DFT results

Q: What does SevenNet-l3i5 (machine-learned potential) give for PtFeSb in P6̄2m, hexagonal?
A: The unit cell volume is 150.7 Å³ and the number of formula units Z is 3.